Computed values

Task: estimate the DFT (r2SCAN) result for As2BK3 (C2/c).
Answer: unit cell volume 746.3 Å³ and number of formula units Z 4

Q: What does DFT-PBEsol give for BiS2Sc (C2/c)?
A: The cell volume (Z = 4) is 382.4 Å³.

Task: estimate the DFT (r2SCAN) result for AsNi3Zn2 (R-3m).
Answer: conventional cell volume (hexagonal axes, Z = 3) 226.1 Å³

Task: estimate the PET-OMat-S (machine-learned potential) result for half-Heusler PtSnTi (F-43m).
Answer: cell volume 242.0 Å³, number of atoms in the cell 12 and volume per atom 20.16 Å³

Task: estimate the r2SCAN+rVV10 result for Li2ZnSnS4 (Pmn21).
Answer: cell volume (16 atoms) 335.8 Å³

Task: estimate the PET-MAD-S 1.6 (machine-learned potential) result for Cd2PoS (I-42d).
Answer: cell volume 497.0 Å³, number of formula units Z 4 and volume per atom 31.06 Å³

Task: estimate the DFT (r2SCAN) result for Al3GaInSb5 (Cm).
Answer: volume of the conventional unit cell (20 atoms) 609.0 Å³

Q: What does DFT (r2SCAN) give for AgN48W23 (C2)?
A: The unit cell volume is 2923 Å³ and the number of formula units Z is 2.